intermetallic LaZnGa in Imm2 by PBEsol → unit cell volume (12 atoms) 259.1 Å³
ZnMgFe4Mn2N2 in I4/mmm by PBEsol → unit cell volume 208.1 Å³, number of formula units Z 2
WNb4C2N3 in P-6m2 by MACE-MPA-0 (machine-learned potential) → unit cell volume 109.4 Å³, number of atoms in the cell 10
Ag2S (silver sulfide) in P2_12_12_1 by HISS → unit cell volume 222.6 Å³, number of atoms in the cell 12, volume per atom 18.55 Å³
skippenite (Bi2TeSe2) in R-3m by r2SCAN → unit cell volume (hexagonal axes) 483.4 Å³, number of atoms in the cell 15
ZnSeO4 in I41/a by rVV10 → unit cell volume (Z = 4) 295.9 Å³, volume per atom 12.33 Å³
SnGa4Sb2Te in I-42m by LDA → unit cell volume 450.9 Å³, number of atoms in the cell 16, volume per atom 28.18 Å³
ScSbI6 in R3 by PBE+D3(BJ) → unit cell volume (hexagonal axes) 932.0 Å³, number of atoms in the cell 24, volume per atom 38.83 Å³
Zn2Cd2S3Se in P3m1 by r2SCAN → unit cell volume 185.7 Å³, number of atoms in the cell 8
intermetallic LiCo2Ga in I4/mmm by r2SCAN → unit cell volume (8 atoms) 93.44 Å³
Hg3MgS2Se2 in Fmm2 by PET-OMat-S (machine-learned potential) → unit cell volume 889.3 Å³, number of formula units Z 4
intermetallic TiZrCu2 in P4mm by MS-B86bl → unit cell volume 62.96 Å³, number of formula units Z 1
FrKTiCl6 in F-43m by r2SCAN → unit cell volume 1066 Å³, number of atoms in the cell 36
TiSi (titanium silicide) in Cmmm by PBE → unit cell volume (4 atoms) 58.34 Å³
NaZnNi3O5 (sodium zinc nickel oxide) in P-1 by r2SCAN → unit cell volume (20 atoms) 191.2 Å³, volume per atom 9.560 Å³
Ru3ZnSi2 (ruthenium zinc silicide) in P4/mmm by HSE06 → unit cell volume (Z = 1) 75.61 Å³
AgCrTe2 (silver chromium telluride) in R-3m by r2SCAN → unit cell volume (hexagonal axes) 346.0 Å³, number of formula units Z 3
intermetallic Pd2CuSn4 in C2/m by MACE-MPA-0 (machine-learned potential) → unit cell volume (Z = 2) 299.6 Å³
Ga4ZnAs4S in R3m by r2SCAN → unit cell volume (hexagonal axes, 30 atoms) 666.3 Å³
ZnCN2 in I-42d by PET-OMat-S (machine-learned potential) → unit cell volume (Z = 8) 435.8 Å³, volume per atom 13.62 Å³
Ca2AlSb in Amm2 by PET-OMAD-S (machine-learned potential) → unit cell volume (Z = 2) 221.4 Å³
α-AlNaO2 by PBEsol+D3 → unit cell volume (hexagonal axes) 111.7 Å³, number of atoms in the cell 12, volume per atom 9.307 Å³
Zn8B12O25 in P-43m by r2SCAN+rVV10 → unit cell volume 404.6 Å³, number of atoms in the cell 45
OsSi4P4 in P1 by r2SCAN → unit cell volume 151.9 Å³, number of atoms in the cell 9